First-principles data

Q: What does DFT-r2SCAN give for monoclinic La2CuSi (P21/m, No. 11)?
A: The magnetisation is 0.031 T and the spin polarisation at Fermi level is -29 %.